Simulation summary

formula  symmetry  theory  remark  result
MgY₄Se₇  Cm  r2SCAN+rVV10  -  cell volume V (24 atoms) 597.6 Å³; volume per atom 24.90 Å³
Sc₂CuO  R3m  PBEsol  -  cell volume V (hexagonal axes) 170.3 Å³; number of formula units Z 3; volume per atom 14.19 Å³
SrPbTiSnO6  P42/mmc  PBE  -  unit-cell volume 263.5 Å³; number of atoms in the cell 20
Cd3HgSe4  P-43m  PBEsol  -  cell volume V 226.4 Å³; number of formula units Z 1
SrMn2O4  P2/c  r2SCAN+U+rVV10  -  unit cell volume (14 atoms) 185.1 Å³
Al₂GaScN₄  Pm  PBEsol  -  volume of the unit cell 92.63 Å³; number of formula units Z 1
CSi₂  Imm2  PET-MAD-S 1.6 (machine-learned potential)  -  cell volume V 153.2 Å³; number of formula units Z 4; volume per atom 12.77 Å³
Co₂MnMg  R-3m  HSE06  doubtful  unit-cell volume (hexagonal axes, 12 atoms) 185.9 Å³
NdCu4Al8  I4/mmm  r2SCAN  -  unit cell volume (26 atoms) 396.2 Å³
FeB-type hafnium monosilicide  -  SevenNet-l3i5 (machine-learned potential)  -  unit cell volume (8 atoms) 137.3 Å³
hexagonal-diamond germanium  P6₃/mmc  PBEsol  -  volume of the conventional unit cell 91.13 Å³; number of atoms in the cell 4
ZnSb₂Te  R3m  rev-vdW-DF2  -  volume of the unit cell (hexagonal axes, 12 atoms) 377.5 Å³
niobium diselenide  P6₃/mmc  rev-vdW-DF2  -  volume of the unit cell 256.9 Å³; number of formula units Z 4
Pd2B  Pnnm  PET-OMat-S (machine-learned potential)  -  conventional cell volume 77.68 Å³; number of atoms in the cell 6; volume per atom 12.95 Å³
MnBaKCl₅  C2/c  r2SCAN+U+rVV10  -  unit-cell volume (Z = 4) 1076 Å³
MnLi₂TeO₆  R3  r2SCAN+U  -  unit-cell volume (hexagonal axes, Z = 3) 282.0 Å³
B2 cobalt aluminide  Pm-3m  EAM (force field)  -  cell volume V 26.15 Å³; number of atoms in the cell 2; volume per atom 13.08 Å³
bismuth bromide  P2₁/c  PET-OMat-S+D3(BJ) (machine-learned potential)  -  unit-cell volume (Z = 2) 283.3 Å³; volume per atom 35.41 Å³
PtPd₄Ni  P2/m  r2SCAN  -  volume of the unit cell (Z = 1) 86.82 Å³
MgGeO₂  P4mm  rev-vdW-DF2  -  unit-cell volume (Z = 3) 184.0 Å³; volume per atom 15.33 Å³
Fe₃Co₂  R-3m  MACE-MPA-0 (machine-learned potential)  -  cell volume (hexagonal axes, 15 atoms) 175.9 Å³; volume per atom 11.72 Å³
cubic cesium strontium chloride  -  r2SCAN+rVV10  -  cell volume V (Z = 1) 177.8 Å³
ruthenium monosilicide  P2₁/c  PBEsol  -  unit-cell volume (8 atoms) 102.2 Å³
NiLa₂GeO₆  P4/mmm  PET-OMat-S (machine-learned potential)  -  volume of the conventional unit cell 118.8 Å³; number of formula units Z 1
LaNiSi3  I4mm  r2SCAN  -  cell volume V (10 atoms) 169.5 Å³
GaIn₄As₂Sb₃  R3m  PBEsol  -  unit-cell volume (hexagonal axes) 924.5 Å³; number of formula units Z 3; volume per atom 30.82 Å³
ZnTi₄C₂Sb  P-6m2  PET-OMat-S (machine-learned potential)  -  conventional cell volume (Z = 1) 116.3 Å³
Cd₂MgSSe₂  Immm  HSE06  -  volume of the conventional unit cell 255.9 Å³; number of atoms in the cell 12
Fe₃MoB₄  P-1  MACE-MPA-0 (machine-learned potential)  -  volume of the conventional unit cell (16 atoms) 137.0 Å³
WPt4Cu3  I4/mmm  PBEsol  -  unit cell volume (16 atoms) 220.8 Å³
Ga4PN3  Pm-3m  HSE06  -  unit cell volume 90.76 Å³; number of atoms in the cell 8
BaP₂TeS₈  R-3  r2SCAN  -  unit cell volume (hexagonal axes, 36 atoms) 853.6 Å³; volume per atom 23.71 Å³